- ScTaS4 (P2/m): rVV10 G_Hill 26.43 GPa, Young's modulus (Voigt–Reuss–Hill average) 64.93 GPa, νH 0.229
- ZnHg3SeTe3 (R3m): PET-MAD-S 1.6 (machine-learned potential) G_Hill 16.11 GPa, Young's modulus (Voigt–Reuss–Hill average) 42.91 GPa, C11 70.79 GPa, C12 32.85 GPa, C13 26.08 GPa, C33 71.84 GPa
- SnPb2SiO8 (C2/m): PBEsol G_Hill 74.98 GPa, Young's modulus (Voigt–Reuss–Hill average) 195.7 GPa, νH 0.305, longitudinal acoustic velocity (polycrystalline average) 5.774 km s⁻¹, aggregate shear-wave velocity VS 3.057 km s⁻¹, Debye temperature ΘD from the average sound velocity 445.8 K
- Ca4Sc6O13 (I-43m): rigid-ion Morse (force field) G_Hill 15.05 GPa, Young's modulus (Voigt–Reuss–Hill average) 42.18 GPa, C11 86.21 GPa, C12 63.92 GPa, C44 18.40 GPa, νH 0.402
- Al2B2As3P (Pm): PBEsol G_Hill 58.72 GPa, Young's modulus (Voigt–Reuss–Hill average) 146.2 GPa, largest normal-mode wavenumber at the simulation cell's Brillouin-zone center 645.6 cm-1, energy relative to the composition-weighted average of AlBP2 and AlBAs2 in their Pmn21 forms 25.61 meV per atom, νH 0.245, HV (empirical estimate) 8.866 GPa
- SrZn2GaSi (I4mm): PET-OMat-S (machine-learned potential) G_Hill 41.03 GPa, Young's modulus (Voigt–Reuss–Hill average) 98.63 GPa, C11 105.3 GPa, C12 20.81 GPa, C13 33.49 GPa, C33 111.6 GPa
- TaPd7 (C2/m): SevenNet-l3i5 (machine-learned potential) G_Hill 49.64 GPa, Young's modulus (Voigt–Reuss–Hill average) 136.6 GPa, νH 0.376, longitudinal acoustic velocity (polycrystalline average) 4.510 km s⁻¹, aggregate shear-wave velocity VS 2.014 km s⁻¹, Debye temperature ΘD from the average sound velocity 270.1 K
- La2PtGa (P2_1/m): MACE-MPA-0 (machine-learned potential) G_Hill 13.13 GPa, Young's modulus (Voigt–Reuss–Hill average) 36.55 GPa, νH 0.392, longitudinal acoustic velocity (polycrystalline average) 2.954 km s⁻¹, aggregate shear-wave velocity VS 1.244 km s⁻¹, Debye temperature ΘD from the average sound velocity 140.4 K
- Cr10FeCo (I4/mmm): SevenNet-0 (machine-learned potential) G_Hill 21.48 GPa, Young's modulus (Voigt–Reuss–Hill average) 62.55 GPa, C11 298.2 GPa, C12 227.9 GPa, C13 195.7 GPa, C33 298.9 GPa
- CsGaTe2 (P-1): PET-OMAD-S (machine-learned potential) (remark: doubtful) G_Hill 4.83 GPa, Young's modulus (Voigt–Reuss–Hill average) 12.66 GPa, νH 0.311, longitudinal acoustic velocity (polycrystalline average) 1.900 km s⁻¹, aggregate shear-wave velocity VS 0.995 km s⁻¹, Debye temperature ΘD from the average sound velocity 97.72 K
- BaSrSnO4 (Cmcm): rigid-ion Morse (force field) G_Hill 52.14 GPa, Young's modulus (Voigt–Reuss–Hill average) 134.1 GPa, νH 0.286, longitudinal acoustic velocity (polycrystalline average) 5.317 km s⁻¹, aggregate shear-wave velocity VS 2.911 km s⁻¹, Debye temperature ΘD from the average sound velocity 385.8 K
- Co2Cu3Au3 (P2/m): MACE-MPA-0 (machine-learned potential) G_Hill 38.23 GPa, Young's modulus (Voigt–Reuss–Hill average) 105.2 GPa, νH 0.376, longitudinal acoustic velocity (polycrystalline average) 3.838 km s⁻¹, aggregate shear-wave velocity VS 1.711 km s⁻¹, Debye temperature ΘD from the average sound velocity 236.8 K
- Pd5Cu (P4/mmm): MACE-MPA-0 (machine-learned potential) G_Hill 48.30 GPa, Young's modulus (Voigt–Reuss–Hill average) 129.9 GPa, C11 221.2 GPa, C12 72.70 GPa, C13 125.7 GPa, C33 167.9 GPa
- InGa4P5 (I-4m2): SevenNet-l3i5 (machine-learned potential) G_Hill 36.77 GPa, Young's modulus (Voigt–Reuss–Hill average) 93.34 GPa, C11 121.8 GPa, C12 28.74 GPa, C13 50.07 GPa, C33 105.1 GPa
- FeSi2 (P42/mnm): PBEsol G_Hill 68.05 GPa, Young's modulus (Voigt–Reuss–Hill average) 177.5 GPa, C11 212.0 GPa, C12 196.7 GPa, C13 60.91 GPa, C33 299.7 GPa [lab value: FeSi2 (Cmce): Young's modulus 205 GPa]
- Mg3HgS4 (P-43m): optB88-vdW G_Hill 18.02 GPa, Young's modulus (Voigt–Reuss–Hill average) 48.89 GPa, C11 69.80 GPa, C12 50.08 GPa, C44 26.98 GPa
- ScYPt2 (Amm2): PET-MAD-S 1.6 (machine-learned potential) G_Hill 33.08 GPa, Young's modulus (Voigt–Reuss–Hill average) 90.28 GPa, νH 0.364, longitudinal acoustic velocity (polycrystalline average) 3.809 km s⁻¹, aggregate shear-wave velocity VS 1.760 km s⁻¹, Debye temperature ΘD from the average sound velocity 216.1 K
- Mg2Cd2S3Te (R3m): r²SCAN G_Hill 17.18 GPa, Young's modulus (Voigt–Reuss–Hill average) 46.51 GPa, C11 82.05 GPa, C12 40.66 GPa, C13 35.80 GPa
- AuBiOTe (P4/nmm): MACE-MPA-0 (machine-learned potential) G_Hill 23.34 GPa, Young's modulus (Voigt–Reuss–Hill average) 62.92 GPa, C11 112.4 GPa, C12 61.27 GPa, C13 51.51 GPa, C33 81.04 GPa
- BaY2Si6 (R-3m): PET-OMat-S (machine-learned potential) G_Hill 15.92 GPa, Young's modulus (Voigt–Reuss–Hill average) 44.14 GPa, C11 88.57 GPa, C12 82.40 GPa, C13 39.59 GPa, C33 91.65 GPa
- Cd2Sn2P3Sb (C2): PET-OMAD-S (machine-learned potential) G_Hill 25.32 GPa, Young's modulus (Voigt–Reuss–Hill average) 66.01 GPa, largest normal-mode wavenumber at the simulation cell's Brillouin-zone center 324.9 cm-1, νH 0.303, longitudinal acoustic velocity (polycrystalline average) 4.154 km s⁻¹, aggregate shear-wave velocity VS 2.207 km s⁻¹
- SrMnWO6 (P312): PBEsol G_Hill 46.67 GPa, Young's modulus (Voigt–Reuss–Hill average) 122.2 GPa, C11 228.3 GPa, C12 106.0 GPa, C13 63.74 GPa, C33 116.0 GPa
- Rb2CaZn2Se4 (C2/m): PBEsol G_Hill 16.99 GPa, Young's modulus (Voigt–Reuss–Hill average) 42.37 GPa, νH 0.247, longitudinal acoustic velocity (polycrystalline average) 3.365 km s⁻¹, aggregate shear-wave velocity VS 1.952 km s⁻¹
- Pb5SnS4Se2 (P-3m1): SevenNet-l3i5 (machine-learned potential) G_Hill 23.32 GPa, Young's modulus (Voigt–Reuss–Hill average) 60.62 GPa, C11 80.29 GPa, C12 31.15 GPa, C13 40.69 GPa, C33 69.19 GPa
- TaZrCrMo3 (R3m): HISS G_Hill 82.56 GPa, Young's modulus (Voigt–Reuss–Hill average) 222.0 GPa, C11 366.9 GPa, C12 177.8 GPa, C13 172.7 GPa, C33 361.0 GPa
- antiperovskite Ba3SnO: r²SCAN G_Hill 27.41 GPa, Young's modulus (Voigt–Reuss–Hill average) 67.17 GPa, C11 75.30 GPa, C12 23.42 GPa, C44 28.44 GPa, νH 0.225
- AgPSe (Pnma): MACE-MPA-0 (machine-learned potential) G_Hill 13.09 GPa, Young's modulus (Voigt–Reuss–Hill average) 35.63 GPa, νH 0.361, longitudinal acoustic velocity (polycrystalline average) 3.396 km s⁻¹, aggregate shear-wave velocity VS 1.585 km s⁻¹, Debye temperature ΘD from the average sound velocity 186.5 K
- CaGa2Se2Te2 (C2): PET-OMAD-S (machine-learned potential) G_Hill 7.44 GPa, Young's modulus (Voigt–Reuss–Hill average) 19.01 GPa, νH 0.277, longitudinal acoustic velocity (polycrystalline average) 2.218 km s⁻¹, aggregate shear-wave velocity VS 1.232 km s⁻¹, Debye temperature ΘD from the average sound velocity 133.5 K
- Ni3Ag3Sn2 (R-3m): MACE-MPA-0 (machine-learned potential) G_Hill 14.09 GPa, Young's modulus (Voigt–Reuss–Hill average) 39.72 GPa, C11 160.4 GPa, C12 117.2 GPa, C13 49.75 GPa, C33 57.27 GPa
- LiCa2SbO (P4/mmm): PBEsol G_Hill 48.31 GPa, Young's modulus (Voigt–Reuss–Hill average) 114.6 GPa, C11 128.4 GPa, C12 29.42 GPa, C13 34.54 GPa
- CuIn2BiSe2 (I-4m2): r²SCAN G_Hill 17.88 GPa, Young's modulus (Voigt–Reuss–Hill average) 47.87 GPa, C11 82.51 GPa, C12 27.65 GPa, C13 41.40 GPa, C33 59.76 GPa
- Ta4Os2NiPdSn4 (I-4): MACE-MPA-0 (machine-learned potential) G_Hill 47.92 GPa, Young's modulus (Voigt–Reuss–Hill average) 131.9 GPa, C11 250.7 GPa, C12 143.1 GPa, C13 141.7 GPa, C33 244.6 GPa